Simulation summary

Within r2SCAN with the gap of VASP's r2SCAN, with independent particles, WGd6O12 (R-3, rhombohedral) (gap: own, wavelength: 248, period: 100, width: 30, height: 150) is found to have a film RI at 248 nm of 2.35 and a k (film, λ = 248 nm) of 0.64.